Simulation summary

AgZrNS in Pmn21 by AFQMC on cohesion (with the RPA's size correction) -> AFQMC cohesive energy 5.44 eV atom⁻¹, correlation share of E$_{coh}$ 41 %
BaSO$_{4}$ (barium sulfate) in I4$_{1}$/amd, tetragonal by AFQMC on cohesion (with the RPA's size correction) -> AFQMC cohesive energy 5.08 eV atom⁻¹, correlation share of E$_{coh}$ 40.9 % [expt.: BaSO4 (Pnma): cohesive energy = 2929 kJ/mol (298 K, standard enthalpy of atomisation)]